First-principles data

DFT-r2SCAN predicts that tetragonal GeSn2 (space group P42/ncm, No. 138) has a total spin moment of 0.00 μB per formula unit.